Ag2B2SeS3 (C2) by r2SCAN shifted to the HSE06 gap => n∞ 2.67, electronic part of the relative permittivity (εel) 7.11, real part of the complex refractive index at 589 nm 2.83, long-wavelength Δn 0.187, refractive-index anisotropy at 589 nm 0.231, V-number 13
BiBr3 (bismuth tribromide) (C2/m) by r2SCAN shifted to the HSE06 gap + spin-orbit coupling => n∞ 2.37, electronic part of the relative permittivity (εel) 5.60, real part of the complex refractive index at 589 nm 2.63, long-wavelength Δn 0.065, refractive-index anisotropy at 589 nm 0.109, direct-transition absorption onset at α = 1 × 10⁴ cm⁻¹ 2.54 eV
C7H10N2O2 (P-1) by r2SCAN+rVV10 shifted to the HSE06 gap => n∞ 1.65, electronic part of the relative permittivity (εel) 2.72, real part of the complex refractive index at 589 nm 1.67, long-wavelength Δn 0.202, refractive-index anisotropy at 589 nm 0.216, V-number 51
FrCuF3 (I4/mcm) by r2SCAN shifted to the HSE06 gap => n∞ 1.62, electronic part of the relative permittivity (εel) 2.62, real part of the complex refractive index at 589 nm 1.64, long-wavelength Δn 0.123, refractive-index anisotropy at 589 nm 0.145, V-number 40
InTaCl6 (R-3m) by r2SCAN+rVV10 shifted to the HSE06 gap => n∞ 2.12, electronic part of the relative permittivity (εel) 4.50, real part of the complex refractive index at 589 nm 2.25, long-wavelength Δn 0.063, refractive-index anisotropy at 589 nm 0.091, V-number 10
NaLiPu2S4 (Cmcm) by r2SCAN shifted to the HSE06 gap => n∞ 2.36, electronic part of the relative permittivity (εel) 5.55, real part of the complex refractive index at 589 nm 2.80, long-wavelength Δn 0.202, refractive-index anisotropy at 589 nm 0.762, direct-transition absorption onset at α = 1 × 10⁴ cm⁻¹ 2.16 eV
Cs2PtH4 (P4_2/mnm) by r2SCAN shifted to the HSE06 gap => n∞ 1.76, electronic part of the relative permittivity (εel) 3.10, real part of the complex refractive index at 589 nm 1.81, long-wavelength Δn 0.010, refractive-index anisotropy at 589 nm 0.003, V-number 20
Na2TlLaCl6 (R3) by r2SCAN+rVV10 shifted to the HSE06 gap => n∞ 1.73, electronic part of the relative permittivity (εel) 2.98, real part of the complex refractive index at 589 nm 1.76, long-wavelength Δn 0.018, refractive-index anisotropy at 589 nm 0.019, V-number 36
Tl6MgI2Br6 (Fm-3m) by r2SCAN+rVV10 shifted to the HSE06 gap => n∞ 2.12, electronic part of the relative permittivity (εel) 4.48, real part of the complex refractive index at 589 nm 2.24, V-number 12, direct-transition absorption onset at α = 1 × 10⁴ cm⁻¹ 3.28 eV, computed offset of the absorption onset above the band gap 0.13 eV
Ba3CaPa2O9 (P-3m1) by r2SCAN shifted to the HSE06 gap => n∞ 1.92, electronic part of the relative permittivity (εel) 3.70, real part of the complex refractive index at 589 nm 1.95, long-wavelength Δn 0.013, refractive-index anisotropy at 589 nm 0.014, V-number 43
Ba3MgGe2 (Ibam) by r2SCAN shifted to the HSE06 gap => n∞ 4.01, electronic part of the relative permittivity (εel) 16.1, real part of the complex refractive index at 589 nm 4.00, long-wavelength Δn 0.535, refractive-index anisotropy at 589 nm 0.433, direct-transition absorption onset at α = 1 × 10⁴ cm⁻¹ 0.70 eV
Ca2DyUO6 (R3) by r2SCAN+U shifted to the HSE06 gap => n∞ 1.93, electronic part of the relative permittivity (εel) 3.72, real part of the complex refractive index at 589 nm 1.96, long-wavelength Δn 0.016, refractive-index anisotropy at 589 nm 0.016, V-number 37
RbLiPtCl6 (P312) by r2SCAN+rVV10 shifted to the HSE06 gap => n∞ 1.84, electronic part of the relative permittivity (εel) 3.40, real part of the complex refractive index at 589 nm 1.91, long-wavelength Δn 0.028, refractive-index anisotropy at 589 nm 0.041, V-number 16
Cs3Mg2H7 (I4/mmm) by r2SCAN shifted to the HSE06 gap => n∞ 1.86, electronic part of the relative permittivity (εel) 3.46, real part of the complex refractive index at 589 nm 1.92, long-wavelength Δn 0.009, refractive-index anisotropy at 589 nm 0.010, V-number 22
K5AtO6 (C2/m) by r2SCAN shifted to the HSE06 gap => n∞ 1.75, electronic part of the relative permittivity (εel) 3.06, real part of the complex refractive index at 589 nm 1.80, long-wavelength Δn 0.011, refractive-index anisotropy at 589 nm 0.014, direct-transition absorption onset at α = 1 × 10⁴ cm⁻¹ 3.18 eV
Rb2BiNpS4 (P2/m) by r2SCAN+rVV10 shifted to the HSE06 gap => n∞ 2.41, electronic part of the relative permittivity (εel) 5.82, real part of the complex refractive index at 589 nm 2.65, long-wavelength Δn 0.225, refractive-index anisotropy at 589 nm 0.400, direct-transition absorption onset at α = 1 × 10⁴ cm⁻¹ 2.00 eV
Bi2O3 (bismuth(III) oxide) (P-3m1) by r2SCAN shifted to the HSE06 gap => n∞ 2.69, electronic part of the relative permittivity (εel) 7.23, real part of the complex refractive index at 589 nm 2.92, long-wavelength Δn 0.038, refractive-index anisotropy at 589 nm 0.035, direct-transition absorption onset at α = 1 × 10⁴ cm⁻¹ 2.44 eV [measured: Bi2O3 (α (bismite), P21/c): refractive index = 2.42 (at 589 nm)]
C13H16O2 (P-1) by r2SCAN+rVV10 shifted to the HSE06 gap => n∞ 1.69, electronic part of the relative permittivity (εel) 2.86, real part of the complex refractive index at 589 nm 1.72, long-wavelength Δn 0.181, refractive-index anisotropy at 589 nm 0.200, V-number 32
TlCdRhCl6 (P312) by r2SCAN+rVV10 shifted to the HSE06 gap => n∞ 1.98, electronic part of the relative permittivity (εel) 3.93, real part of the complex refractive index at 589 nm 2.07, long-wavelength Δn 0.019, refractive-index anisotropy at 589 nm 0.034, V-number 14
Na2FeCl2F4 (C2/m) by r2SCAN+U shifted to the HSE06 gap => n∞ 1.69, electronic part of the relative permittivity (εel) 2.85, real part of the complex refractive index at 589 nm 1.77, long-wavelength Δn 0.339, refractive-index anisotropy at 589 nm 0.476, direct-transition absorption onset at α = 1 × 10⁴ cm⁻¹ 2.42 eV
La5Mo4O16 (P1) by r2SCAN+U shifted to the HSE06 gap => n∞ 2.38, electronic part of the relative permittivity (εel) 5.67, real part of the complex refractive index at 589 nm 2.55, long-wavelength Δn 0.159, refractive-index anisotropy at 589 nm 0.260, direct-transition absorption onset at α = 1 × 10⁴ cm⁻¹ 1.94 eV
CuMgP2O7 (P-1) by r2SCAN shifted to the HSE06 gap => n∞ 1.67, electronic part of the relative permittivity (εel) 2.81, real part of the complex refractive index at 589 nm 1.70, long-wavelength Δn 0.111, refractive-index anisotropy at 589 nm 0.129, V-number 42
Ba10Bi3Sb3 (P-62m) by r2SCAN+rVV10 shifted to the HSE06 gap => n∞ 3.38, electronic part of the relative permittivity (εel) 11.4, real part of the complex refractive index at 589 nm 3.77
Ca2CdAsP (Cmc2_1) by r2SCAN+rVV10 shifted to the HSE06 gap => n∞ 2.96, electronic part of the relative permittivity (εel) 8.74, real part of the complex refractive index at 589 nm 3.57, long-wavelength Δn 0.090, refractive-index anisotropy at 589 nm 0.301, direct-transition absorption onset at α = 1 × 10⁴ cm⁻¹ 2.04 eV